simonite (TlHgAs3S6) by r2SCAN+rVV10 -> magnetic moment per formula unit 0.00 μB